Calculated properties

Hf2V2C3 (No. 12), (001) surface, 14.9 Å slab; PBEsol+DMFT; electronic heat capacity coefficient γ 12.593 mJ/(mol K²)